MgAu12Zn6 in R-3, no. 148 by DFT-r2SCAN => mean atomic volume 16.4 Å^3/atom
BaSrScSbO6 in F-43m by r2SCAN+D3(BJ) => formation energy -3.01 eV per atom
Hf4AlP in I422, no. 97, (103) surface by DFT-r2SCAN => E_surf 2.32 J/m2
SrNi6Zn6 in Immm, no. 71 by DFT-r2SCAN => worst-axis ρ_0λ 22.0 ×10⁻¹⁶ Ω m²
Cs2RbBi2Br9 in P321, no. 150 by r2SCAN+rVV10 => average net Bader charge per Cs atom 0.87 e, average net Bader charge per Rb atom 0.89 e, average net Bader charge per Bi atom 1.48 e, average net Bader charge per Br atom -0.62 e
SrAuSi2 in P21/m, no. 11 by DFT-r2SCAN => mean interband ε″ (800–2500 nm) 17
monoclinic Pt3Si by DFT-r2SCAN => electron-phonon resistivity at 300 K 28.0 μΩ·cm
TaVIr2O8 in Immm, no. 71 by DFT-HSE06 => net spin moment 0.00 μB/atom
Mg3Sb2 in R-3c, no. 167 by r2SCAN+rVV10 shifted to the HSE06 gap => ordinary-ray index of refraction at a wavelength of 589 nm 4.01, refractive index n_c at 589 nm 4.22
Sr2Sc2O5 in C2/m, no. 12, on the lattice of Ba2Sc2O5 by revM06 => calculated lowest direct band-gap energy E_dir 6.279 eV
Sr3CaSn12 in P4/mmm, no. 123 by DFT-r2SCAN => electric field gradient V_zz at Ca -0.33 ×10²¹ V/m², EFG asymmetry parameter η at the Ca site 0.00, magnitude of the Ca quadrupole coupling constant 0.329 MHz, highest zero-field quadrupole resonance frequency of the Ca nuclei 0.071 MHz
MgMnRu4Ga2 in P4/mmm, at 5 GPa by DFT-PBEsol => lattice parameter a 4.185 Å, c lattice constant 5.987 Å, crystal density 9.865 g/cm³, ⟨d_NN⟩ 2.556 Å, shortest Mg–neighbor distance in the first coordination shell 2.607 Å, d_max from Mg to its first coordination shell 2.607 Å
CuFeBr2Cl2 in P1, no. 1 by r2SCAN+U+rVV10 => electric field gradient V_zz at Cu -1.39 ×10²¹ V/m², EFG asymmetry parameter η at the Cu site 0.11, magnitude of the Cu quadrupole coupling constant 7.41 MHz, highest zero-field quadrupole resonance frequency of the Cu nuclei 3.71 MHz, electric field gradient V_zz at Fe 1.32 ×10²¹ V/m², EFG asymmetry parameter η at the Fe site 0.15
Y2Re3Al in P63/mmc, no. 194 by DFT-r2SCAN => mean atoms-in-molecules (AIM) basin volume for Y 14.5 Å^3, mean atoms-in-molecules (AIM) basin volume for Re 24.2 Å^3, mean atoms-in-molecules (AIM) basin volume for Al 10.0 Å^3
Fe6CoPt in R-3m, no. 166 by DFT-r2SCAN => average net Bader charge per Fe atom 0.26 e, average net Bader charge per Co atom -0.25 e, average net Bader charge per Pt atom -1.29 e
Sr3Au9Ga2 in Immm, no. 71 by DFT-r2SCAN => electric field gradient V_zz at Ga -7.38 ×10²¹ V/m², EFG asymmetry parameter η at the Ga site 0.57, magnitude of the Ga quadrupole coupling constant 30.5 MHz, highest zero-field quadrupole resonance frequency of the Ga nuclei 16.1 MHz